Ba2 O3 Sr1 (Immm, No. 71), vacant strontium site
functional: r2SCAN with HSE06 band edges
remark: further charges may be stable
emission width at 300 K (electron capture at charge -1): 0.43 eV

Mg3 Mo1 N4 (Pmn21, No. 31), substitutional aluminum on the magnesium site, site 4b at 0.25 0.33 0.5
functional: r2SCAN with HSE06 band edges
remark: further charges may be stable
emission width at 300 K (hole capture at charge 0): 0.57 eV

ordered Cd0.5Zn0.5Se (P-4m2, No. 115), vacant zinc site
functional: r2SCAN+rVV10 with HSE06 band edges
remark: further charges may be stable
emission width at 300 K (electron capture at charge -1): 0.34 eV

β-trisilicon tetranitride, substitutional cadmium on the silicon site
functional: HSE
remark: further charges may be stable
emission width at 300 K (electron capture at charge -1): 0.70 eV

Sr7GeN6 (Pbcn), N vacancy, site 8d at 0.04 0.4 0.36
functional: r2SCAN with HSE06 band edges
remark: further charges may be stable
emission width at 300 K (electron capture at charge +2): 0.43 eV

H1 La1 Po1 (P-6m2, No. 187), vacant hydrogen site
functional: r2SCAN with HSE06 band edges
emission width at 300 K (hole capture at charge 0): 0.22 eV

Ba3MgTa2O9 (barium magnesium tantalum oxide) (P-3m1, No. 164), vacant barium site, site 2d at 1/3 2/3 0.34
functional: r2SCAN with HSE06 band edges
remark: further charges may be stable
emission width at 300 K (electron capture at charge -1): 0.69 eV

Zn3GaAlSe6 (R3), Al vacancy
functional: r2SCAN with HSE06 band edges
emission width at 300 K (electron capture at charge -2): 0.33 eV

In4AsP3 (P-43m), Ge on P's site
functional: HSE
emission width at 300 K (electron capture at charge 0): 0.28 eV

LiNbCl6 (lithium hexachloroniobate) (R-3, No. 148), substitutional titanium on the niobium site
functional: r2SCAN+rVV10 with HSE06 band edges
remark: The perfect crystal gains by a distortion that a defect or a carrier set off in another calculation, so it is probably unstable at 0 K, and these numbers are for the undistorted form
emission width at 300 K (electron capture at charge 0): 0.68 eV

ordered SrSe0.2S0.8 (C2/m, No. 12), vacant sulfur site, site 4i at 0.4 0 0.1
functional: r2SCAN+rVV10 with HSE06 band edges
remark: further charges may be stable
emission width at 300 K (electron capture at charge +2): 0.39 eV

RhSbP (P21/c), O on P's site
functional: r2SCAN with HSE06 band edges
emission width at 300 K (hole capture at charge 0): 0.21 eV

orthorhombic diantimony triselenide (Pnma, No. 62), antimony on the selenium site, site 4c at 0.37 0.25 0.55
functional: r2SCAN+rVV10 with HSE06 band edges
emission width at 300 K (electron capture at charge 0): 0.31 eV

anatase (titanium(IV) oxide), oxygen self-interstitial
functional: HSE
remark: further charges may be stable
emission width at 300 K (electron capture at charge +3): 0.85 eV

rhombohedral Bi2Te3 (R-3m), Cr on Bi's site
functional: HSE
emission width at 300 K (hole capture at charge -1): 0.26 eV

chalcopyrite CuGaSe2 (I-42d), interstitial Ga
functional: r2SCAN with HSE06 band edges
emission width at 300 K (electron capture at charge +2): 0.21 eV